First-principles data

We ran DFT-r2SCAN on fluorite-type PtGa2 (Fm-3m) and found that its unit cell volume (12 atoms) is 209.1 Å³. We ran DFT-r2SCAN on Ac4Bi2O (I4/mmm) and found that its cell volume (Z = 2) is 476.4 Å³ and its volume per atom is 34.03 Å³. When BAlPSb (P-4m2) is calculated with DFT-PBEsol, the unit-cell volume is 151.9 Å³, the number of atoms in the cell is 8 and the volume per atom is 18.99 Å³. When Mg2La3Zn (Cmmm) is calculated with SG4, the volume of the unit cell (Z = 2) is 338.2 Å³. When HgO (P3_221) is calculated with PBEsol+D3(BJ), the cell volume is 93.96 Å³, the number of atoms in the cell is 6 and the volume per atom is 15.66 Å³. We ran PET-OMat-S (machine-learned potential) on wurtzite MgS (P63mc) and found that its cell volume V (Z = 2) is 92.31 Å³. We ran DFT-r2SCAN on CrNbN (P4/nmm) and found that its unit cell volume is 67.86 Å³ and its number of formula units Z is 2. When KMn2SbSe (C2/m) is calculated with r²SCAN+rVV10, the conventional cell volume (20 atoms) is 526.8 Å³. When Ti4WMoBi2 (P4/mmm) is calculated with DFT-r2SCAN, the cell volume is 144.5 Å³ and the number of formula units Z is 1. When Sr2ScRuO6 (R-3) is calculated with MACE-MPA-0 (machine-learned potential), the unit cell volume (hexagonal axes) is 392.5 Å³ and the number of formula units Z is 3. When WGeSiO6 (P2) is calculated with DFT-PBE, the unit-cell volume is 148.1 Å³ and the number of formula units Z is 1. When CrCuMn2O4F4 (Immm) is calculated with r²SCAN+rVV10, the unit cell volume (24 atoms) is 253.0 Å³ and the volume per atom is 10.54 Å³. When Y10C4I11 (C2/m) is calculated with r²SCAN+rVV10, the cell volume V is 1419 Å³ and the number of formula units Z is 2. We ran r²SCAN+rVV10 on CuGaGe2P4 (P-42m) and found that its volume of the conventional unit cell is 153.4 Å³ and its number of formula units Z is 1. When SnSi3 (P-4m2) is calculated with PET-OMat-S (machine-learned potential), the unit cell volume is 95.26 Å³, the number of formula units Z is 1 and the volume per atom is 23.81 Å³. We ran DFT-r2SCAN on BaAu2O2 (I41/amd) and found that its unit-cell volume is 382.8 Å³, its number of atoms in the cell is 20 and its volume per atom is 19.14 Å³. We ran r²SCAN+D3(BJ) on ZrMoS2SeTe (P1) and found that its unit cell volume is 133.0 Å³, its number of formula units Z is 1 and its volume per atom is 22.16 Å³. We ran DFT-r2SCAN on Au5Al3 (P4/mmm) and found that its conventional cell volume (Z = 1) is 131.4 Å³ and its volume per atom is 16.43 Å³. We ran PET-OMAD-S (machine-learned potential) on MgCu5 (C2/m) and found that its unit cell volume (12 atoms) is 147.5 Å³. We ran DFT-r2SCAN on CsLiUF8 (I-4) and found that its volume of the conventional unit cell is 390.9 Å³ and its number of formula units Z is 2. We ran DFT-PBEsol on CsRbCaBrI3 (Imm2) and found that its volume of the unit cell (Z = 2) is 630.9 Å³ and its volume per atom is 45.06 Å³. We ran DFT-r2SCAN on InGa6P7 (Imm2) and found that its unit cell volume is 587.2 Å³ and its number of formula units Z is 2. When Sc2RhZn (Fm-3m) is calculated with DFT-PBEsol, the volume of the unit cell (16 atoms) is 272.4 Å³ and the volume per atom is 17.02 Å³. We ran MACE-MPA-0+D3(BJ) (machine-learned potential) on Sb4Se3Te3 (P-1) and found that its unit-cell volume is 293.1 Å³, its number of formula units Z is 1 and its volume per atom is 29.31 Å³. When Y2AlN3 (P-3m1) is calculated with DFT-PBE, the unit cell volume is 75.95 Å³ and the number of formula units Z is 1. We ran DFT-HSE06 on Ir4P5N3 (P1) and found that its unit cell volume (Z = 1) is 152.9 Å³. We ran SevenNet-0 (machine-learned potential) on stishovite (SiO2) (P42/mnm) and found that its unit cell volume (6 atoms) is 48.21 Å³ and its volume per atom is 8.034 Å³. When NbC (P6_3/mmc) is calculated with DFT-PBEsol, the unit cell volume (Z = 2) is 43.88 Å³. We ran DFT-PBEsol on Pd3H2 (P-3m1) and found that its unit cell volume (5 atoms) is 48.50 Å³ and its volume per atom is 9.700 Å³. We ran r²SCAN+rVV10 on HfCuGeAs (P4/nmm) and found that its unit cell volume (8 atoms) is 129.4 Å³. We ran PET-OMAD-S (machine-learned potential) on VRh3 (Pm-3m) and found that its unit-cell volume is 52.86 Å³, its number of atoms in the cell is 4 and its volume per atom is 13.21 Å³. When NbN (Fm-3m) is calculated with DFT-r2SCAN, the conventional cell volume is 85.84 Å³, the number of formula units Z is 4 and the volume per atom is 10.73 Å³.